1. NaGeSe2 in P2/m: r2SCAN+rVV10 shortest Ge–Se bond length 2.29 Å, shortest Na–Se bond length 2.92 Å
2. Al2YbCeO6 in Imm2: r2SCAN+U shortest Al–O bond length 1.88 Å, shortest Yb–O bond length 2.28 Å, shortest Ce–O bond length 2.29 Å
3. W3V in Fm-3m: r²SCAN shortest V–W bond length 2.70 Å, minimum W–W interatomic distance 2.70 Å
4. HgAs2 in P2_1/c: r2SCAN+rVV10 minimum As–As interatomic distance 2.43 Å, shortest Hg–As bond length 2.55 Å
5. orthorhombic YF3 in Pnma: r²SCAN shortest Y–F bond length 2.29 Å
6. Pd8NiV2 in C2/m: r²SCAN shortest Ni–Pd bond length 2.65 Å, shortest V–Pd bond length 2.65 Å
7. TaHf2N4 in Fd-3m: r²SCAN shortest Ta–N bond length 1.98 Å, shortest Hf–N bond length 2.21 Å
8. Ba2PdAu3Al4 in P-4m2: r²SCAN shortest Au–Al bond length 2.59 Å, shortest Pd–Al bond length 2.59 Å, shortest Ba–Pd bond length 3.47 Å
9. RbPdF5 in Imma: r²SCAN shortest Pd–F bond length 1.90 Å, shortest Rb–F bond length 2.79 Å
10. Cu4SrSb2 in P4_2/mnm: r²SCAN minimum Cu–Cu interatomic distance 2.54 Å, shortest Cu–Sb bond length 2.68 Å, shortest Sr–Sb bond length 3.18 Å
11. Ga3Au2Mg2 in C2/m: r²SCAN minimum Ga–Ga interatomic distance 2.53 Å, shortest Au–Ga bond length 2.58 Å, shortest Mg–Au bond length 2.85 Å
12. IrFeLa2Si4 in Amm2: r²SCAN shortest Fe–Si bond length 2.34 Å, shortest Ir–Si bond length 2.35 Å, minimum Si–Si interatomic distance 2.41 Å, shortest La–Si bond length 3.15 Å
13. GaRu5Zr2B2 in P4/mbm: r²SCAN shortest Ru–B bond length 2.20 Å, shortest Ru–Ga bond length 2.61 Å, shortest Zr–B bond length 2.64 Å
14. MoOAsF9 in P2_1/c: r2SCAN+rVV10 shortest Mo–O bond length 1.64 Å, shortest As–F bond length 1.71 Å, shortest Mo–F bond length 1.80 Å
15. ordered Hf0.5Zr0.5O2 in P2_1: r²SCAN shortest Hf–O bond length 2.03 Å, shortest Zr–O bond length 2.04 Å
16. ZnPdEu in Pnma: r²SCAN shortest Pd–Zn bond length 2.64 Å, shortest Eu–Pd bond length 3.07 Å
17. In3Ag2Y2 in C2/m: r²SCAN shortest Ag–In bond length 2.77 Å, shortest Y–Ag bond length 3.16 Å
18. InAuTe4 in C2/m: r2SCAN+rVV10 shortest Au–Te bond length 2.65 Å, shortest In–Te bond length 2.94 Å
19. Ca11Pd4Ag9 in Cmmm: r²SCAN shortest Ca–Pd bond length 2.88 Å, shortest Pd–Ag bond length 2.97 Å, shortest Ca–Ag bond length 3.15 Å
20. ReTa2SeS5 in Cm: r2SCAN+rVV10 shortest Re–S bond length 2.39 Å, shortest Ta–S bond length 2.45 Å, shortest Re–Se bond length 2.53 Å
21. CuSbOS in Pbcm: r²SCAN shortest Sb–O bond length 2.06 Å, shortest Cu–S bond length 2.22 Å
22. Sr3TeSe2 in P-3m1: r2SCAN+rVV10 shortest Sr–Se bond length 3.15 Å, shortest Sr–Te bond length 3.28 Å
23. ZrTiSb in I4/mmm: r²SCAN minimum Ti–Ti interatomic distance 2.83 Å, shortest Ti–Sb bond length 2.85 Å, shortest Zr–Sb bond length 2.92 Å
24. Sc4HfNi5 in P4/mmm: r²SCAN shortest Hf–Ni bond length 2.67 Å, shortest Sc–Ni bond length 2.71 Å
25. Bi4In4Sr3 in Immm: r2SCAN+rVV10 shortest In–Bi bond length 3.01 Å, shortest Sr–Bi bond length 3.52 Å
26. LiRhS2 in P-3m1: r²SCAN shortest Rh–S bond length 2.39 Å, shortest Li–S bond length 2.63 Å
27. C14H14F3NO2 in P-1: r2SCAN+rVV10 shortest H–O bond length 0.99 Å, shortest C–H bond length 1.08 Å, shortest C–O bond length 1.23 Å, shortest C–F bond length 1.34 Å, shortest C–N bond length 1.35 Å, minimum C–C interatomic distance 1.39 Å
28. Tl4K3RbBr8 in R-3m: r2SCAN+rVV10 shortest K–Br bond length 3.28 Å, shortest Tl–Br bond length 3.28 Å, shortest Rb–Br bond length 3.34 Å
29. UTlTe2Br in P2_1/m: r2SCAN+rVV10 shortest U–Br bond length 2.72 Å, shortest U–Te bond length 3.03 Å, shortest Tl–Te bond length 3.36 Å
30. CuPd4La2As3 in P-4m2: r²SCAN shortest Pd–As bond length 2.46 Å, shortest Pd–Cu bond length 2.48 Å, shortest La–As bond length 3.29 Å
31. TiFeO3 in Cc: r2SCAN+U shortest Ti–O bond length 1.85 Å, shortest Fe–O bond length 2.01 Å
32. HgYKCl6 in P-31c: r2SCAN+rVV10 shortest Y–Cl bond length 2.64 Å, shortest Hg–Cl bond length 2.68 Å, shortest K–Cl bond length 3.09 Å